According to r2SCAN+rVV10, CrCs₂Se₂S in #15 has an n-type DOS effective mass of 4.3 m_0, an effective DOS Nc (T = 300 K) of 2.3e+20 cm^-3, a gap to the next-higher conduction band in the same spin channel of 0.00 eV, an energy distance to the bottom of the conduction band of opposite spin of 1.18 eV, a hole effective mass mp* of 2.6 m_0 and a hole DOS effective mass of 3.9 m_0.
According to r2SCAN+rVV10, CaGa6Te10 in C2 has an n-type DOS effective mass of 1.6 m_0, an effective DOS Nc (T = 300 K) of 5.1e+19 cm^-3, an energy difference between the first and second conduction bands of 0.08 eV, a hole effective mass mp* of 0.89 m_0, a hole DOS effective mass of 1.1 m_0 and a valence band effective density of states Nv at 300 K of 2.7e+19 cm^-3.
At the r2SCAN+rVV10 level, KSeH in #160 shows an n-type DOS effective mass of 0.34 m_0, an effective DOS Nc (T = 300 K) of 5e+18 cm^-3, an energy difference between the first and second conduction bands of 2.52 eV, a hole effective mass mp* of 1.5 m_0, a hole DOS effective mass of 2.5 m_0 and a valence band effective density of states Nv at 300 K of 9.7e+19 cm^-3.
At the r²SCAN level, cadmium beryllium selenide (CdBeSe₂) in #122 shows an n-type DOS effective mass of 0.19 m_0, an effective DOS Nc (T = 300 K) of 2.1e+18 cm^-3, an energy difference between the first and second conduction bands of 0.71 eV, a hole effective mass mp* of 0.71 m_0, a hole DOS effective mass of 0.84 m_0 and a valence band effective density of states Nv at 300 K of 1.9e+19 cm^-3.
At the r²SCAN level, gadolinium copper oxide (GdCu₂O₄) in #88 shows an n-type DOS effective mass of 1.6 m_0, an effective DOS Nc (T = 300 K) of 5.2e+19 cm^-3, a gap to the next-higher conduction band in the same spin channel of 0.47 eV, a hole effective mass mp* of 6.1 m_0, a hole DOS effective mass of 8.3 m_0 and a valence band effective density of states Nv at 300 K of 6e+20 cm^-3.
According to r2SCAN+rVV10, CdGa2SnAs4 in I-42m has an n-type DOS effective mass of 0.027 m_0, an effective DOS Nc (T = 300 K) of 1.1e+17 cm^-3, an energy difference between the first and second conduction bands of 1.35 eV, a hole effective mass mp* of 0.33 m_0, a hole DOS effective mass of 0.79 m_0 and a valence band effective density of states Nv at 300 K of 1.8e+19 cm^-3.
At the r²SCAN level, Li2Ag(CO3)2 in P-1 shows an n-type DOS effective mass of 19 m_0, an effective DOS Nc (T = 300 K) of 2e+21 cm^-3, a gap to the next-higher conduction band in the same spin channel of 3.78 eV, a hole effective mass mp* of 5.3 m_0, a hole DOS effective mass of 13 m_0 and a valence band effective density of states Nv at 300 K of 1.1e+21 cm^-3.
At the r²SCAN level, actinium rhodium fluoride (AcRhF₇) in #4 shows an n-type DOS effective mass of 36 m_0, an effective DOS Nc (T = 300 K) of 5.4e+21 cm^-3, a gap to the next-higher conduction band in the same spin channel of 0.00 eV, a hole effective mass mp* of 15 m_0, a hole DOS effective mass of 11 m_0 and a valence band effective density of states Nv at 300 K of 8.9e+20 cm^-3.
At the r2SCAN+rVV10 level, Rb2LiUS4 in P2/m shows an n-type DOS effective mass of 15 m_0, an effective DOS Nc (T = 300 K) of 1.4e+21 cm^-3, a gap to the next-higher conduction band in the same spin channel of 0.00 eV, a hole DOS effective mass of 29 m_0, a valence band effective density of states Nv at 300 K of 3.9e+21 cm^-3 and a spacing between the uppermost valence band and the next one of like spin of 0.27 eV.
According to r²SCAN, BaSr2Hf2O7 in I4/mmm has an n-type DOS effective mass of 0.99 m_0, an effective DOS Nc (T = 300 K) of 2.5e+19 cm^-3, an energy difference between the first and second conduction bands of 0.16 eV, a hole effective mass mp* of 1.9 m_0, a hole DOS effective mass of 3.1 m_0 and a valence band effective density of states Nv at 300 K of 1.4e+20 cm^-3.
According to r2SCAN+U, MgNiO3 in Pnma has an n-type DOS effective mass of 2.1 m_0, an effective DOS Nc (T = 300 K) of 7.8e+19 cm^-3, an energy difference between the first and second conduction bands of 0.00 eV, a hole effective mass mp* of 3.2 m_0, a hole DOS effective mass of 12 m_0 and a valence band effective density of states Nv at 300 K of 1.1e+21 cm^-3.
According to r2SCAN+U, Co2MnTi3(PO4)6 in P1 has an n-type DOS effective mass of 12 m_0, an effective DOS Nc (T = 300 K) of 1.1e+21 cm^-3, a gap to the next-higher conduction band in the same spin channel of 0.00 eV, a hole DOS effective mass of 21 m_0, a valence band effective density of states Nv at 300 K of 2.4e+21 cm^-3 and a spacing between the uppermost valence band and the next one of like spin of 0.00 eV.
At the r2SCAN+rVV10 level, FrLiZnPo2 in I-4m2 shows an n-type DOS effective mass of 0.11 m_0, an effective DOS Nc (T = 300 K) of 8.9e+17 cm^-3, an energy difference between the first and second conduction bands of 1.66 eV, a hole effective mass mp* of 0.76 m_0, a hole DOS effective mass of 1.9 m_0 and a valence band effective density of states Nv at 300 K of 6.6e+19 cm^-3.
At the r2SCAN+U+rVV10 level, KAgFeBr5 in C2/c shows an n-type DOS effective mass of 10 m_0, an effective DOS Nc (T = 300 K) of 8.1e+20 cm^-3, a gap to the next-higher conduction band in the same spin channel of 0.00 eV, a hole effective mass mp* of 2.6 m_0, a hole DOS effective mass of 5.1 m_0 and a valence band effective density of states Nv at 300 K of 2.9e+20 cm^-3.
According to r2SCAN+rVV10, C₁₄H₁₈Br₂N₂Pd in #2 has an n-type DOS effective mass of 12 m_0, an effective DOS Nc (T = 300 K) of 1e+21 cm^-3, an energy difference between the first and second conduction bands of 0.55 eV, a hole effective mass mp* of 8.0 m_0, a hole DOS effective mass of 8.3 m_0 and a valence band effective density of states Nv at 300 K of 6e+20 cm^-3.
At the r2SCAN+rVV10 level, K2AuSb in Cmcm shows an n-type DOS effective mass of 0.43 m_0, an effective DOS Nc (T = 300 K) of 7e+18 cm^-3, an energy difference between the first and second conduction bands of 0.40 eV, a hole effective mass mp* of 1.6 m_0, a hole DOS effective mass of 1.5 m_0 and a valence band effective density of states Nv at 300 K of 4.8e+19 cm^-3.
According to r2SCAN+rVV10, C₆H₈N₄ in #33 has an n-type DOS effective mass of 4.7 m_0, an effective DOS Nc (T = 300 K) of 2.6e+20 cm^-3, an energy difference between the first and second conduction bands of 0.00 eV, a hole effective mass mp* of 2.6 m_0, a hole DOS effective mass of 5.1 m_0 and a valence band effective density of states Nv at 300 K of 2.9e+20 cm^-3.
At the r2SCAN+rVV10 level, K2CaCu2Br6 in C2/m shows an n-type DOS effective mass of 0.44 m_0, an effective DOS Nc (T = 300 K) of 7.2e+18 cm^-3, an energy difference between the first and second conduction bands of 1.00 eV, a hole effective mass mp* of 2.3 m_0, a hole DOS effective mass of 2.9 m_0 and a valence band effective density of states Nv at 300 K of 1.3e+20 cm^-3.
According to r²SCAN, Ca₄As₂S in #122 has an n-type DOS effective mass of 3.7 m_0, an effective DOS Nc (T = 300 K) of 1.8e+20 cm^-3, an energy difference between the first and second conduction bands of 0.00 eV, a hole effective mass mp* of 0.62 m_0, a hole DOS effective mass of 1.1 m_0 and a valence band effective density of states Nv at 300 K of 2.8e+19 cm^-3.
According to r2SCAN+rVV10, C₁₄H₂₀N₆O₈S₂Zn in #2 has an n-type DOS effective mass of 7.7 m_0, an effective DOS Nc (T = 300 K) of 5.4e+20 cm^-3, an energy difference between the first and second conduction bands of 0.00 eV, a hole effective mass mp* of 6.5 m_0, a hole DOS effective mass of 6.3 m_0 and a valence band effective density of states Nv at 300 K of 4e+20 cm^-3.
At the r2SCAN+U level, rubidium strontium chromium fluoride (RbSrCrF₆) in #74 shows an n-type DOS effective mass of 2.6 m_0, an effective DOS Nc (T = 300 K) of 1.1e+20 cm^-3, a gap to the next-higher conduction band in the same spin channel of 1.12 eV, an energy distance to the bottom of the conduction band of opposite spin of 1.31 eV, a hole DOS effective mass of 27 m_0 and a valence band effective density of states Nv at 300 K of 3.5e+21 cm^-3.
According to r²SCAN, cadmium rhodium fluoride (CdRhF₅) in #15 has an n-type DOS effective mass of 3.8 m_0, an effective DOS Nc (T = 300 K) of 1.8e+20 cm^-3, an energy difference between the first and second conduction bands of 0.44 eV, a hole effective mass mp* of 5.3 m_0, a hole DOS effective mass of 13 m_0 and a valence band effective density of states Nv at 300 K of 1.1e+21 cm^-3.
According to r2SCAN+rVV10, Ga₂MgSe₂S₂ in #166 has an n-type DOS effective mass of 0.18 m_0, an effective DOS Nc (T = 300 K) of 2e+18 cm^-3, an energy difference between the first and second conduction bands of 0.61 eV, a hole effective mass mp* of 2.6 m_0, a hole DOS effective mass of 6.3 m_0 and a valence band effective density of states Nv at 300 K of 3.9e+20 cm^-3.
According to r²SCAN, YbBO3 in R-3c has an n-type DOS effective mass of 16 m_0, an effective DOS Nc (T = 300 K) of 1.7e+21 cm^-3, a gap to the next-higher conduction band in the same spin channel of 0.00 eV, an energy distance to the bottom of the conduction band of opposite spin of 4.82 eV, a hole effective mass mp* of 3.8 m_0 and a hole DOS effective mass of 4.8 m_0.